Calculated properties

According to r2SCAN+U, Sr₃La₂Co₄FeO₁₅ (P1) has a density of 6.27 g/cc. At the HSE06 level, Sc₃Cu₄Si₂ (P-62m) shows a near-Fermi-level density of states (DOS, window half-width ≈ 0.2 eV) of 0.365 states/eV per atom. According to r2SCAN+U+rVV10, CsPbFe2Cl8 (P-1) has a Cs 5p PDOS per atom integrated over occupied states of 6.0, an occupied Cs 5p band center relative to the Fermi level of -7.47 eV, a Pb 6s PDOS per atom integrated over occupied states of 2.0, an occupied Pb 6s band center relative to the Fermi level of -7.14 eV, a Pb 6p PDOS per atom integrated over occupied states of 1.2 and a Fe 3d PDOS per atom integrated over occupied states of 6.0. At the r2SCAN level, PbPa₂NpO₈ (I-4m2) shows a nearest-neighbour Pa–O distance of 2.31 angstrom, a nearest-neighbour Np–O distance of 2.36 angstrom and a nearest-neighbour Pb–O distance of 2.51 angstrom. According to r2SCAN, the Sc₃Pd₂Zn₃ (10-10) surface (P-62m) (11.9 Å slab) has a specific surface energy of 1.62 J/m². According to r2SCAN, L12 Ni3Ge (Pm-3m) has a high-energy cut-off of the phonon spectrum of 39 meV. According to r2SCAN, Ba₄YPt₃O₁₂ (C2/m) has a zz component of the Y electric-field-gradient tensor in its principal axis system of -1.51 ×10²¹ V/m² and a (V_xx − V_yy)/V_zz at the Y site of 0.06. At the r2SCAN+rVV10 level, amorphous ZrSrHfOx (Zr:Sr:Hf = 71:20:9) (remark: a learned potential made the glass) shows a density of 5.479 g/cc, a Young's modulus E of 113.706 GPa, an average coordination number of the cations of 6.384, a mean bond length of 2.218 angstrom and a ΔE_f of -3.616 eV atom⁻¹. At the r2SCAN+U level, quadruple perovskite LaMn₃Cr₄O₁₂ shows a maximum spin moment within an atomic sphere of 3.39 μB. According to r2SCAN+rVV10, La₅SnTe₄ (I4/m) has a λ at the reflectance dip of 400 nm and a minimum reflectance of the dip of 23 %. At the r2SCAN level, Sc₃Mg₃PtAu₂ (P-62m) shows a volume of 19.8 Å^3/atom. At the optB88-vdW level, TlGaSeTe (P-6m2) shows a volume of 31.7 Å^3/atom. According to HSE06 + spin-orbit coupling, ordered ZnTe₀.₅Se₀.₅ (R3m) has an undoped Seebeck coefficient at 600 K of -449 μV/K and an undoped Seebeck coefficient at 900 K of -332 μV/K. According to r2SCAN, Au₃O₂(CO₃)₂ (P2₁/c) has a (V_xx − V_yy)/V_zz at the C site of 0.17. According to r2SCAN, VPdIr₂Pt₂ (C2/m) (periodic 1/1 multilayer) has an average distance d_avg from Pt to the 12 nearest atoms of 2.733 angstrom and an average distance d_avg from Ir to the 12 nearest atoms of 2.734 angstrom. According to r2SCAN with HSE06 band edges, Hᵢ in barytocalcite Ba₀.₅Ca₀.₅CO₃ (defect formation energy minimized over growth conditions) has a ΔE_f(q = +1) with the Fermi energy at the VBM of -1.56 eV and a ΔE_f(q = -1) with the Fermi energy at the VBM of 5.03 eV.